DFT results

r²SCAN+SOC gives Ba2AuAs (Fm-3m) (remark: The undoped crystal's own electrons and holes change the coefficient by 10 μV/K or more up to 10¹⁸ per cm³ at 600 K and up to 10¹⁹ at 900 K, and the second set's often at heavier doping and lower temperature too. Those values hang on the gap, and on giving electrons and holes the same relaxation time. r2SCAN usually makes a gap too narrow. HSE06 gives these bands a gap of 0.86 eV) an intrinsic Seebeck coefficient at 600 K with DOS scattering of -513 μV/K and an intrinsic Seebeck coefficient at 900 K with DOS scattering of -357 μV/K.

HSE06+SOC gives InSbSe (Cm) an intrinsic Seebeck coefficient at 900 K with DOS scattering of -772 μV/K.

r²SCAN+SOC gives Zn2SnGeN4 (I-4) (remark: The undoped crystal's own electrons and holes change the coefficient by 10 μV/K or more up to 10¹⁸ per cm³ at 900 K, and the second set's often at heavier doping and lower temperature too. Those values hang on the gap, and on giving electrons and holes the same relaxation time. r2SCAN usually makes a gap too narrow. HSE06 gives these bands a gap of 2.03 eV) an intrinsic Seebeck coefficient at 900 K with DOS scattering of -581 μV/K.

hybrid DFT (HSE06) predicts that HoD3-type samarium trihydride has an intrinsic Seebeck coefficient at 300 K with DOS scattering of 254 μV/K, an intrinsic Seebeck coefficient at 600 K with DOS scattering of 146 μV/K and an intrinsic Seebeck coefficient at 900 K with DOS scattering of 107 μV/K.

r²SCAN+SOC predicts that CsCl-type ruthenium monosilicide (remark: The undoped crystal's own electrons and holes change the coefficient by 10 μV/K or more up to 10²⁰ per cm³ at 300 K, up to 10²¹ at 600 K and up to 10²¹ at 900 K, and the second set's often at heavier doping and lower temperature too. Those values, of which some even have their sign reversed, hang on the overlap, and on giving electrons and holes the same relaxation time. HSE06 gives these bands no gap) has an intrinsic Seebeck coefficient at 300 K with DOS scattering of -3 μV/K, an intrinsic Seebeck coefficient at 600 K with DOS scattering of -12 μV/K and an intrinsic Seebeck coefficient at 900 K with DOS scattering of -15 μV/K.

HSE06+SOC predicts that Sc2GeTe4 (C2/m) has an intrinsic Seebeck coefficient at 300 K with DOS scattering of -130 μV/K, an intrinsic Seebeck coefficient at 600 K with DOS scattering of -10 μV/K and an intrinsic Seebeck coefficient at 900 K with DOS scattering of -8 μV/K.

r²SCAN+SOC predicts that CaRu2P2 (I4/mmm) (remark: The undoped crystal's own electrons and holes change the coefficient by 10 μV/K or more up to 10²¹ per cm³ at 300 K, up to 10²¹ at 600 K and up to 10²¹ at 900 K, and the second set's often at heavier doping and lower temperature too. Those values, of which some even have their sign reversed, hang on the overlap, and on giving electrons and holes the same relaxation time. r2SCAN can close a real gap. HSE06 gives these bands no gap) has an intrinsic Seebeck coefficient at 300 K with DOS scattering of -2 μV/K, an intrinsic Seebeck coefficient at 600 K with DOS scattering of -4 μV/K and an intrinsic Seebeck coefficient at 900 K with DOS scattering of -7 μV/K.

r²SCAN+SOC gives BaSr3Sb2O (I4mm) (remark: The undoped crystal's own electrons and holes change the coefficient by 10 μV/K or more up to 10¹⁸ per cm³ at 900 K, and the second set's often at heavier doping and lower temperature too. Those values hang on the gap, and on giving electrons and holes the same relaxation time. r2SCAN usually makes a gap too narrow. HSE06 gives these bands a gap of 1.13 eV) an intrinsic Seebeck coefficient at 600 K with DOS scattering of -509 μV/K and an intrinsic Seebeck coefficient at 900 K with DOS scattering of -378 μV/K.